Simulation summary

| Formula | Space group | Functional | Ag 4d electron count per atom (filled states) | Band center ε_4d − E$_F$ of occupied Ag states [eV] | Ga 4s electron count per atom (filled states) | Band center ε_4s − E$_F$ of occupied Ga states [eV] | Ga 4p electron count per atom (filled states) | Band center ε_4p − E$_F$ of occupied Ga states [eV] |
|---|---|---|---|---|---|---|---|---|
| tetragonal Sr$_2$Ag$_3$GaSn$_4$ | P$\bar{4}$m2, #115 | r²SCAN | 9.8 | -5.23 | 1.2 | -6.55 | 2.3 | -3.64 |